According to r2SCAN meta-GGA, Cu3 Li4 Mn5 O16 in Cm, #8 has a cell volume of 521.9 Å³ and a number of atoms in the cell of 56. According to r2SCAN+rVV10, LaFeCN in P4/nmm has a cell volume V of 96.66 Å³ and a number of formula units Z of 2. According to optPBE-vdW, C1 Ga2 V6 in I4/mmm, #139 has a conventional cell volume (18 atoms) of 234.3 Å³. According to HSEsol, Ge3 Li1 Na2 S5 Se1 in P1̄, #2 has a cell volume V of 568.3 Å³ and a number of formula units Z of 2. According to HSE06 hybrid DFT, Bi1 K3 Nb2 O9 in P3̄m1, #164 has a unit cell volume (Z = 1) of 196.5 Å³. According to r2SCAN meta-GGA, As4 B3 Ga1 in P4̄3m, #215 has a unit cell volume (Z = 1) of 127.1 Å³. At the r2SCAN meta-GGA level, C2 Ta1 V1 in P4/mmm, #123 shows a unit cell volume of 40.83 Å³ and a number of atoms in the cell of 4. According to HSE06 hybrid DFT, ordered PbZr₀.₇₅Ti₀.₂₅O₃ in Pm, #6 has a unit cell volume of 282.8 Å³, a number of atoms in the cell of 20 and a volume per atom of 14.14 Å³. According to PET-OMat-S (machine-learned potential), Al2 Co2 Ti1 W1 in Imm2, #44 has a volume of the conventional unit cell of 160.0 Å³ and a number of atoms in the cell of 12. At the HSE06 hybrid DFT level, DyZnAsO in P63mc shows a unit cell volume (8 atoms) of 141.7 Å³ and a volume per atom of 17.71 Å³. According to DFT (PBE), Ba2Co4Ge5 in Cmcm has a cell volume V (Z = 4) of 809.2 Å³. At the DFT (PBE) level, Si shows a cell volume (8 atoms) of 163.5 Å³. According to r2SCAN meta-GGA, Ag1 Al1 O5 W1 in Cc, #9 has a unit cell volume of 411.8 Å³ and a number of atoms in the cell of 32. At the DFT (PBE) level, Al1 O3 Y1 in R32, #155 shows a volume of the conventional unit cell (hexagonal axes) of 349.7 Å³ and a number of atoms in the cell of 30. According to DFT (PBEsol), Al1 Au2 Ca1 in Pnma, #62 has a unit-cell volume (16 atoms) of 318.4 Å³. At the r2SCAN meta-GGA level, Ge1 N2 Ti3 in P6₃/mmc, #194 shows a cell volume of 139.2 Å³ and a number of atoms in the cell of 12. At the r2SCAN meta-GGA level, molybdomenite (PbSeO₃) shows a conventional cell volume (Z = 2) of 159.8 Å³ and a volume per atom of 15.98 Å³. According to r2SCAN meta-GGA, Au1 Mg8 Rh3 in C2/m, #12 has a volume of the conventional unit cell of 415.6 Å³ and a number of atoms in the cell of 24. At the PET-OMat-S (machine-learned potential) level, As1 Ta1 in Pnma, #62 shows a unit cell volume of 143.6 Å³, a number of formula units Z of 4 and a volume per atom of 17.95 Å³. According to DFT (PBEsol), Ru has a unit cell volume of 26.63 Å³, a number of atoms in the cell of 2 and a volume per atom of 13.31 Å³. At the r2SCAN+rVV10 level, S1 V1 in Cm, #8 shows a unit cell volume (Z = 4) of 111.4 Å³. According to PET-OMat-S (machine-learned potential), Ge1 O2 in I4₁/amd, #141 has a cell volume (12 atoms) of 130.1 Å³. At the r2SCAN+rVV10 level, As2 K2 Ni1 in Cmcm, #63 shows a volume of the unit cell (20 atoms) of 513.2 Å³ and a volume per atom of 25.66 Å³. According to DFT (PBEsol), Pd2 Pt1 Sn4 in C2/m, #12 has a cell volume of 292.0 Å³ and a number of formula units Z of 2.